Computed values

Task: estimate the r2SCAN meta-GGA result for Fe2Ni3 [C2/m].
Answer: Im ε_inter at ħω = 3 eV 16 and Im ε_inter at ħω = 5 eV 5.2

Q: What does r²SCAN+rVV10 give for Sr2InBiAs [P21/m]?
A: The Im ε_inter at ħω = 0.5 eV is 29, the Im ε_inter at ħω = 0.75 eV is 15, the Im ε_inter at ħω = 1 eV is 12, the Im ε_inter at ħω = 1.25 eV is 9.4, the Im ε_inter at ħω = 1.5 eV is 8.0 and the Im ε_inter at ħω = 2 eV is 7.4.

Q: What does r2SCAN meta-GGA give for Ce2Si7 [Cmmm]?
A: The Im ε_inter at ħω = 3 eV is 27 and the Im ε_inter at ħω = 5 eV is 10.

Q: What does r2SCAN meta-GGA give for LaRh3Ge2 [Imma]?
A: The Im ε_inter at ħω = 3 eV is 12 and the Im ε_inter at ħω = 5 eV is 8.7.

Task: estimate the r2SCAN meta-GGA result for Ru5Pt [Amm2].
Answer: Im ε_inter at ħω = 0.5 eV 184, Im ε_inter at ħω = 0.75 eV 117, Im ε_inter at ħω = 1 eV 66, Im ε_inter at ħω = 1.25 eV 57, Im ε_inter at ħω = 1.5 eV 53 and Im ε_inter at ħω = 2 eV 49

Q: What does r2SCAN meta-GGA give for Ca2PdAu [P4/mmm]?
A: The Im ε_inter at ħω = 0.5 eV is 9.9, the Im ε_inter at ħω = 0.75 eV is 29, the Im ε_inter at ħω = 1 eV is 47, the Im ε_inter at ħω = 1.25 eV is 24, the Im ε_inter at ħω = 1.5 eV is 13 and the Im ε_inter at ħω = 2 eV is 7.2.

Q: What does r2SCAN meta-GGA give for Tm4Ni13C4 [Cmmm]?
A: The Im ε_inter at ħω = 3 eV is 12 and the Im ε_inter at ħω = 5 eV is 7.1.

Q: What does r2SCAN meta-GGA give for ZrTaOs [Imma]?
A: The Im ε_inter at ħω = 0.5 eV is 24, the Im ε_inter at ħω = 0.75 eV is 34, the Im ε_inter at ħω = 1 eV is 42, the Im ε_inter at ħω = 1.25 eV is 38, the Im ε_inter at ħω = 1.5 eV is 37 and the Im ε_inter at ħω = 2 eV is 26.

Q: What does r2SCAN meta-GGA give for MgZr3N [Pm-3m]?
A: The Im ε_inter at ħω = 0.5 eV is 22, the Im ε_inter at ħω = 0.75 eV is 33, the Im ε_inter at ħω = 1 eV is 31, the Im ε_inter at ħω = 1.25 eV is 23, the Im ε_inter at ħω = 1.5 eV is 21 and the Im ε_inter at ħω = 2 eV is 16.

Task: estimate the r2SCAN meta-GGA result for CaScPt2 [P4/mmm].
Answer: Im ε_inter at ħω = 0.5 eV 37, Im ε_inter at ħω = 0.75 eV 26, Im ε_inter at ħω = 1 eV 27, Im ε_inter at ħω = 1.25 eV 26, Im ε_inter at ħω = 1.5 eV 16 and Im ε_inter at ħω = 2 eV 8.3

Q: What does r2SCAN meta-GGA give for HfRhPt6 [P4/mmm]?
A: The Im ε_inter at ħω = 0.5 eV is 102, the Im ε_inter at ħω = 0.75 eV is 76, the Im ε_inter at ħω = 1 eV is 42, the Im ε_inter at ħω = 1.25 eV is 30, the Im ε_inter at ħω = 1.5 eV is 27 and the Im ε_inter at ħω = 2 eV is 31.

Q: What does r2SCAN meta-GGA give for Au4BiSb [F-43m]?
A: The Im ε_inter at ħω = 0.5 eV is 29, the Im ε_inter at ħω = 0.75 eV is 39, the Im ε_inter at ħω = 1 eV is 46, the Im ε_inter at ħω = 1.25 eV is 30, the Im ε_inter at ħω = 1.5 eV is 24 and the Im ε_inter at ħω = 2 eV is 21.

Q: What does r2SCAN meta-GGA give for GdMgPt [P-62m]?
A: The Im ε_inter at ħω = 3 eV is 8.0 and the Im ε_inter at ħω = 5 eV is 7.5.

Q: What does r2SCAN meta-GGA give for YbGa4Ge2 [I4cm]?
A: The Im ε_inter at ħω = 0.5 eV is 88, the Im ε_inter at ħω = 0.75 eV is 60, the Im ε_inter at ħω = 1 eV is 41, the Im ε_inter at ħω = 1.25 eV is 33, the Im ε_inter at ħω = 1.5 eV is 35 and the Im ε_inter at ħω = 2 eV is 31.

Task: estimate the r2SCAN meta-GGA result for Ag7Au [Fm-3m].
Answer: Im ε_inter at ħω = 0.5 eV 27, Im ε_inter at ħω = 0.75 eV 6.4, Im ε_inter at ħω = 1 eV 2.7, Im ε_inter at ħω = 1.25 eV 1.4, Im ε_inter at ħω = 1.5 eV 0.79 and Im ε_inter at ħω = 2 eV 0.34

Task: estimate the r2SCAN meta-GGA result for Mg6InBi [P4/mmm].
Answer: Im ε_inter at ħω = 3 eV 9.5 and Im ε_inter at ħω = 5 eV 2.1

Task: estimate the r2SCAN meta-GGA result for Mn2Cu4InSn [R-3m].
Answer: Im ε_inter at ħω = 3 eV 14 and Im ε_inter at ħω = 5 eV 8.5

Q: What does r2SCAN meta-GGA give for TmNiGa4 [Cmcm]?
A: The Im ε_inter at ħω = 0.5 eV is 68, the Im ε_inter at ħω = 0.75 eV is 55, the Im ε_inter at ħω = 1 eV is 38, the Im ε_inter at ħω = 1.25 eV is 33, the Im ε_inter at ħω = 1.5 eV is 33 and the Im ε_inter at ħω = 2 eV is 28.

Task: estimate the r2SCAN meta-GGA result for Sr2Cu3Ga5 [P-4m2].
Answer: Im ε_inter at ħω = 0.5 eV 36, Im ε_inter at ħω = 0.75 eV 36, Im ε_inter at ħω = 1 eV 43, Im ε_inter at ħω = 1.25 eV 32, Im ε_inter at ħω = 1.5 eV 28 and Im ε_inter at ħω = 2 eV 21

Q: What does r2SCAN meta-GGA give for Pd4Au2Bi3 [C2/m]?
A: The Im ε_inter at ħω = 0.5 eV is 85, the Im ε_inter at ħω = 0.75 eV is 64, the Im ε_inter at ħω = 1 eV is 44, the Im ε_inter at ħω = 1.25 eV is 37, the Im ε_inter at ħω = 1.5 eV is 35 and the Im ε_inter at ħω = 2 eV is 22.

Q: What does r2SCAN meta-GGA give for Zr4Pd3Pt [Pm]?
A: The Im ε_inter at ħω = 0.5 eV is 66, the Im ε_inter at ħω = 0.75 eV is 42, the Im ε_inter at ħω = 1 eV is 35, the Im ε_inter at ħω = 1.25 eV is 30, the Im ε_inter at ħω = 1.5 eV is 26 and the Im ε_inter at ħω = 2 eV is 20.

Task: estimate the r²SCAN+rVV10 result for AgS4 [C2/m].
Answer: Im ε_inter at ħω = 0.5 eV 7.7, Im ε_inter at ħω = 0.75 eV 9.0, Im ε_inter at ħω = 1 eV 10, Im ε_inter at ħω = 1.25 eV 3.8, Im ε_inter at ħω = 1.5 eV 2.5 and Im ε_inter at ħω = 2 eV 2.1

Q: What does r2SCAN meta-GGA give for LuZn3 [Pnma]?
A: The Im ε_inter at ħω = 3 eV is 14 and the Im ε_inter at ħω = 5 eV is 6.6.

Task: estimate the r2SCAN meta-GGA result for ZrNiIn [P-62m].
Answer: Im ε_inter at ħω = 0.5 eV 14, Im ε_inter at ħω = 0.75 eV 34, Im ε_inter at ħω = 1 eV 25, Im ε_inter at ħω = 1.25 eV 28, Im ε_inter at ħω = 1.5 eV 25 and Im ε_inter at ħω = 2 eV 29

Task: estimate the r2SCAN meta-GGA result for TiNi6Al [P4/mmm].
Answer: Im ε_inter at ħω = 3 eV 16 and Im ε_inter at ħω = 5 eV 8.1

Task: estimate the r2SCAN meta-GGA result for MgTi4GaC2 [P-6m2].
Answer: Im ε_inter at ħω = 3 eV 12 and Im ε_inter at ħω = 5 eV 9.4

Task: estimate the r2SCAN meta-GGA result for CrFeCoSi [F-43m].
Answer: Im ε_inter at ħω = 0.5 eV 48, Im ε_inter at ħω = 0.75 eV 37, Im ε_inter at ħω = 1 eV 21, Im ε_inter at ħω = 1.25 eV 16, Im ε_inter at ħω = 1.5 eV 13 and Im ε_inter at ħω = 2 eV 22

Task: estimate the r2SCAN meta-GGA result for TaCoAl2 [P4/mmm].
Answer: Im ε_inter at ħω = 0.5 eV 45, Im ε_inter at ħω = 0.75 eV 49, Im ε_inter at ħω = 1 eV 43, Im ε_inter at ħω = 1.25 eV 29, Im ε_inter at ħω = 1.5 eV 23 and Im ε_inter at ħω = 2 eV 19

Q: What does r2SCAN meta-GGA give for Mg2PtGa6 [C2/m]?
A: The Im ε_inter at ħω = 0.5 eV is 87, the Im ε_inter at ħω = 0.75 eV is 65, the Im ε_inter at ħω = 1 eV is 43, the Im ε_inter at ħω = 1.25 eV is 46, the Im ε_inter at ħω = 1.5 eV is 45 and the Im ε_inter at ħω = 2 eV is 31.

Q: What does r2SCAN meta-GGA give for V4MoRu [P4/mmm]?
A: The Im ε_inter at ħω = 3 eV is 27 and the Im ε_inter at ħω = 5 eV is 12.

Q: What does r2SCAN meta-GGA give for MoPd5Au4 [P4/mmm]?
A: The Im ε_inter at ħω = 0.5 eV is 76, the Im ε_inter at ħω = 0.75 eV is 71, the Im ε_inter at ħω = 1 eV is 42, the Im ε_inter at ħω = 1.25 eV is 34, the Im ε_inter at ħω = 1.5 eV is 26 and the Im ε_inter at ħω = 2 eV is 19.

Q: What does r2SCAN meta-GGA give for La3Al4Ge2 [C2/m]?
A: The Im ε_inter at ħω = 3 eV is 16 and the Im ε_inter at ħω = 5 eV is 8.5.